Zr2SnSe5 (Cm); r²SCAN+rVV10; E_form: -1.2 eV per atom